| Formula | Symmetry | Functional | Result |
|---|---|---|---|
| Cu$_{2}$ZnSiS$_{4}$ (CZSiS) | No. 31 | HSE06 | volume of the conventional unit cell 293.3 Å³; number of formula units Z 2 |
| NiAgIr$_{6}$ | No. 123 | HSE06 | unit cell volume 113.0 Å³; number of formula units Z 1 |
| FeSi2 | Cmce | BLYP | unit cell volume 627.4 Å³; number of formula units Z 16 |
| AgBO$_{2}$ (silver metaborate) | No. 15 | r2SCAN+rVV10 | unit cell volume (16 atoms) 191.1 Å³ |
| Sc2FeRh5B2 | P4/mbm | r²SCAN | volume of the conventional unit cell 262.0 Å³; number of atoms in the cell 20 |
| PtSn$_{3}$SiO$_{4}$ | No. 160 | r2SCAN+rVV10 | conventional cell volume (hexagonal axes) 412.0 Å³; number of atoms in the cell 27 |
| Sc$_{6}$AsP$_{4}$Bi | No. 12 | PBEsol | volume of the conventional unit cell 471.9 Å³; number of formula units Z 2 |
| O (oxygen) | No. 63 | PET-OMAD-S+D3(BJ) (machine-learned potential) | unit cell volume (8 atoms) 101.0 Å³ |
| CuInO2 | C2/m | PET-OMAD-S (machine-learned potential) | conventional cell volume 109.2 Å³; number of formula units Z 2 |
| Zr$_{3}$Tc$_{2}$OsSn$_{3}$ | No. 189 | r²SCAN | cell volume V (9 atoms) 172.4 Å³ |
| Sc$_{6}$In$_{3}$P$_{2}$N | No. 12 | r²SCAN | unit-cell volume (24 atoms) 488.5 Å³; volume per atom 20.35 Å³ |
| Y2ZnAl3 | P63/mmc | r²SCAN | conventional cell volume (12 atoms) 238.3 Å³ |